- Sc3Sb5O12 (I-43m): a learned potential, on slabs that it relaxed and DFT didn't flatness of the Wulff construction from slabs optimized with a machine-learned interatomic potential and not with DFT 1, elongation of the Wulff construction from slabs optimized with a machine learning interatomic potential but not with DFT 1